r2SCAN meta-GGA gives SrAuAs2 [Cmcm] an imaginary part of the dielectric constant due to interband transitions at 3 eV of 8.3 and an imaginary part of the dielectric constant due to interband transitions at 5 eV of 8.5.
r2SCAN meta-GGA gives Ti2Nb3Mo2 [C2/m, #12] an imaginary part of the dielectric constant due to interband transitions at 3 eV of 19 and an imaginary part of the dielectric constant due to interband transitions at 5 eV of 16.